Computed values

Calculations on C6H8N4 (Pna21) with HSE06 yield a calculated least direct gap of 2.15 eV and a calculated band gap with spin-orbit coupling of 2.12 eV.

Calculations on Y8CP6 (Fm-3m) with r2SCAN yield a largest atomic moment of 0.03 μB and a size of the spin polarisation at Fermi level of 7 %.

With r2SCAN, we obtain for LaMgInSn intermetallic (Pmmm) a mean Bader charge (La) of 1.16 e, a mean Bader charge (Mg) of 1.18 e, a mean Bader charge (In) of -0.99 e and a mean Bader charge (Sn) of -1.35 e.

With r2SCAN, we obtain for RbNaPtF6 (P312) a calculated band gap of 3.41 eV.

With r2SCAN, we obtain for a neutral Nb-on-Hf antisite defect (Nb_Hf) (site 2 of 2) in hafnium zirconium niobium nitride Hf2ZrNbN4 (Pmm2) (32-atom cell, chemical potentials of the pure elements) (remark: doubtful) a formation energy of 1.39 eV.

With HSE06, we obtain for the yttrium niobium oxide Y3NbO7 (C222_1) a calculated least direct gap of 4.74 eV, a calculated band gap with spin-orbit coupling of 4.52 eV, a density of 5.38 g/cm³ and an energy above competing phases of 5 meV/atom.

Calculations on Sc3ZnGa2 intermetallic (P4/mmm) with r2SCAN yield a shear modulus of 48.0 GPa, a Young's modulus of 121 GPa, a Poisson ratio of 0.26, a density of 5.07 g/cm³, a hydrostatic bulk modulus of 84.5 GPa and a universal anisotropy index of 2.1.

Calculations on Ta2Pd9Ga intermetallic (P4/mmm) with r2SCAN yield a plasma frequency of 2.52 eV, a rms Fermi velocity of 2.46 ×10⁵ m/s, a resistivity times mean free path of 22.2 ×10⁻¹⁶ Ω m², a lowest plasma frequency of 1.96 eV, a highest plasma frequency of 2.76 eV and a resistivity times mean free path along best axis of 18.1 ×10⁻¹⁶ Ω m².

With r2SCAN, we obtain for indium(III) fluoride (InF3) (Pnma) a bulk over shear modulus of 0.83, a longitudinal sound speed of 3.23 km/s, a transverse sound speed of 2.20 km/s, a mean sound speed of 2.39 km/s, a Debye temperature of 286 K and a minimum lattice thermal conductivity of 0.68 W/(m K).

Calculations on Cs3Au7 intermetallic (Cmmm) with r2SCAN, from the optical spectrum yield a plasma energy of the free electrons of 2.92 eV.

With r2SCAN+U, we obtain for LiNd2FeO6 (R-3) a distance to the next valence band of its spin of 0.15 eV.

Calculations on MgCd2SSe2 (P3m1) with PBEsol (remark: without LO-TO splitting) yield a highest zone-center phonon of 274 cm-1.

With r2SCAN, we obtain for Ba2GeTe3 (P-3m1) (with the lattice vectors of Ba2SnTe3) a shear modulus (Hill average) of 18.18 GPa, a Young's modulus (Hill average) of 44.78 GPa, an elastic constant C11 of 49.08 GPa, an elastic constant C12 of 12.32 GPa and an elastic constant C13 of 19.96 GPa.

Calculations on manganese mononitride (MnN) (F-43m) with r2SCAN yield a mean Bader charge (Mn) of 1.43 e and a mean Bader charge (N) of -1.43 e.

With rMS-RPBEl, we obtain for neutral interstitial Te (Te_i) in silver bismuth telluride Ag5BiTe6 (C2/m) (36-atom cell, chemical potentials of the pure elements) (remark: doubtful: it includes the strain energy of another functional's geometry) a formation energy of 0.44 eV.

With r2SCAN with HSE06 band edges, we obtain for a substitutional Cl impurity at the O site (Cl_O) in aluminium vanadate (AlVO4) (P-1) (2i Wyckoff site with reduced coordinates (0.48, 0.38, 0.29)) (remark: further charges may be stable) an emission width at 300 K (hole capture at charge 0) of 0.70 eV.